Simulation summary

- In3Ni2Mg2 (#12): r2SCAN reflectivity (450 nm) 59 %, reflectivity (550 nm) 57 %, reflectivity (633 nm) 60 %, reflectivity (650 nm) 61 %
- Bi3Y6Sb2Te (#12): r2SCAN+rVV10 Bader volume averaged over Y sites 17.2 Å³, Bader volume averaged over Bi sites 44.0 Å³, Bader volume averaged over Sb sites 43.1 Å³, Bader volume averaged over Te sites 42.0 Å³
- Sr4LaO10B3 (#8), positive charge carriers (holes): HSE06 + SOC Seebeck coefficient at room temperature and a carrier concentration of 1e+18 cm⁻³ 681 μV/K, Seebeck coefficient at room temperature and a carrier concentration of 1e+19 cm⁻³ 483 μV/K, Seebeck coefficient at room temperature and a carrier concentration of 1e+20 cm⁻³ 290 μV/K, Seebeck coefficient at room temperature and a carrier concentration of 1e+21 cm⁻³ 119 μV/K
- Be4SiN4 (P2/m): r2SCAN G-modulus 158 GPa, Young's modulus E 387 GPa